tetragonal CoNiCu3Al5 [P4mm] by DFT-r2SCAN (remark: another spin order may be lower) => total magnetization per formula unit 0.74 μ_B
tetragonal YTh2O2Se3 [I4/mmm] by DFT-r2SCAN => total magnetization per formula unit 0.00 μ_B
rhombohedral CsMnCl3 [R-3m] by SCAN (remark: not the ground state) => M_tot 5.0 μB per formula unit
Cd2RhNpO8 [Cmmm] by DFT-r2SCAN => total spin moment 0.00 μB/formula unit
triclinic Cs2Rh2F13 [P-1] by DFT-r2SCAN => total spin moment 0.00 μB/formula unit
tetragonal MnSnGe [P4/nmm] by DFT-PBE (remark: not the ground state) => total spin moment 2.76 μB/formula unit
cubic Mn3AlC [Pm-3m] by DFT-PBE (remark: other calculations of this phase find no net moment) => magnetic moment 4.08 μB per formula unit
trigonal VWS2Se2 [P3m1] by DFT (LDA) => total magnetization per formula unit 0.14 μ_B
triclinic Li7TaO6 [P1] by DFT-r2SCAN => total magnetic moment per formula unit 0.00 μB
CdSnF4 [Pnna] by DFT-PBEsol => total magnetic moment 0.00 μB/formula unit
tetragonal DyTi2Co2 [I4/mmm] by BEEF-vdW (remark: doubtful: the run may have ended in a false, metastable or unconverged electronic or spin state; another spin order may be lower) => magnetic moment per formula unit 4.9 μB
orthorhombic BaMn2Te2S [Pmmn] by r2SCAN+rVV10 => magnetic moment 0.00 μB per formula unit
hexagonal ThIrSb [P63mc] by DFT-r2SCAN => total spin moment 0.00 μB/formula unit
C15 HfCo2 [Fd-3m] by DFT-PBE (remark: doubtful) => total magnetic moment per formula unit 1.37 μB
orthorhombic CaLaGe3 [Cmcm] by DFT-r2SCAN => total spin moment 0.00 μB per formula unit
orthorhombic SrNb8O14 [Pbam] by DFT-PBEsol => net magnetic moment 0.00 μB/formula unit